[MS-PBEl] monoclinic MgCdSSe (space group Pm), neutral Se vacancy (next to 3 Cd and 1 Mg), 32-atom cell, from the pure elements (remark: doubtful: it includes the strain energy of another functional's geometry): formation enthalpy = 2.7 eV
[TM] orthorhombic InGa2Al5N8 (space group Pmm2), neutral Al vacancy (site 3 of 4), 32-atom cell, from the pure elements (remark: doubtful: it includes the strain energy of another functional's geometry): formation enthalpy = 6.9 eV